DFT results

With r²SCAN+rVV10, we obtain for CsLaCdTe3 (Cmcm, no. 63) a mean Bader basin volume (Cs) of 40.0 Å³, a mean Bader basin volume (La) of 23.4 Å³, a mean Bader basin volume (Cd) of 23.1 Å³ and a mean Bader basin volume (Te) of 49.8 Å³. Calculations on LiInBr4 (P-42c, no. 112) with r²SCAN+rVV10 yield a mean Bader basin volume (Li) of 3.8 Å³, a mean Bader basin volume (In) of 19.2 Å³ and a mean Bader basin volume (Br) of 41.0 Å³. With r²SCAN+rVV10, we obtain for Rb3Au2TlSb2 (Pm, no. 6) a mean Bader basin volume (Rb) of 29.2 Å³, a mean Bader basin volume (Au) of 33.3 Å³, a mean Bader basin volume (Tl) of 36.8 Å³ and a mean Bader basin volume (Sb) of 42.5 Å³. With r2SCAN, we obtain for YScMgZn (P4mm) a mean Bader basin volume (Y) of 20.4 Å³, a mean Bader basin volume (Sc) of 15.2 Å³, a mean Bader basin volume (Mg) of 25.5 Å³ and a mean Bader basin volume (Zn) of 30.8 Å³. With r2SCAN, we obtain for YPdCuGa2 (I-4m2, no. 119) a mean Bader basin volume (Y) of 16.2 Å³, a mean Bader basin volume (Pd) of 20.9 Å³, a mean Bader basin volume (Cu) of 15.7 Å³ and a mean Bader basin volume (Ga) of 17.7 Å³. With r²SCAN+rVV10, we obtain for Ba2Sr2Bi2S (I4/mmm, no. 139) a mean Bader basin volume (Ba) of 34.3 Å³, a mean Bader basin volume (Sr) of 20.6 Å³, a mean Bader basin volume (Bi) of 68.9 Å³ and a mean Bader basin volume (S) of 30.5 Å³. Calculations on elpasolite-type (NH4)2NaFeF6 with r²SCAN+U yield a mean Bader basin volume (Na) of 8.3 Å³, a mean Bader basin volume (Fe) of 7.0 Å³, a mean Bader basin volume (N) of 14.7 Å³, a mean Bader basin volume (H) of 2.3 Å³ and a mean Bader basin volume (F) of 15.3 Å³. Calculations on PdPt6B3 (P1, no. 1) with r2SCAN yield a mean Bader basin volume (Pd) of 15.6 Å³, a mean Bader basin volume (Pt) of 17.2 Å³ and a mean Bader basin volume (B) of 5.8 Å³.